DFT results

Compound; Symmetry; System; Theory; Remark; Result
R-3 CaMgC2O6(10-14) on F-43m BeS(100); -; -; r2SCAN+rVV10 with HSE06 band edges; -; "valence offset (film less substrate) -3.03 eV; conduction offset (film less substrate) 0.0849 eV"
orthorhombic H2 Li2 Pt1; Immm, orthorhombic; -; HSE06; -; theoretical band gap 0.00 eV
Ge41As25Se34 glass; -; -; r2SCAN+rVV10; a learned potential made the glass; "harmonic heat capacity (500 K) 0.324 J/(g K); harmonic heat capacity (600 K) 0.326 J/(g K)"
zinc-blende Ge0.5Si0.5; -; -; r²SCAN; -; "shear modulus 63.9 GPa; Young's modulus 153 GPa; Poisson ratio 0.20; density 3.92 g/cm³; hydrostatic bulk modulus 84.4 GPa; universal anisotropy index 0.26"
triclinic C12H14N2O10U; P-1, triclinic; -; r2SCAN+rVV10; -; "shear modulus 6.3 GPa; Young's modulus 16.2 GPa; Poisson ratio 0.29; density 2.36 g/cm³; hydrostatic bulk modulus 12.6 GPa; universal anisotropy index 1.8"
LaAgSn2Te4; P2/m; -; r2SCAN+rVV10; -; "shear modulus 19.8 GPa; Young's modulus 52.2 GPa; Poisson ratio 0.32; density 6.49 g/cm³; hydrostatic bulk modulus 47.7 GPa; universal anisotropy index 1.9"
Hf5Ti3C8; P1; neutral Ti vacancy (site 1 of 3), 48-atom cell; HISS; -; density of states within about 0.4 eV of the Fermi level 0.162 states/eV per atom
L12 Cu3Ag; -; -; r²SCAN; -; "shear modulus 43.8 GPa; Young's modulus 119 GPa; Poisson ratio 0.36; density 9.58 g/cm³; hydrostatic bulk modulus 142 GPa; universal anisotropy index 1.7"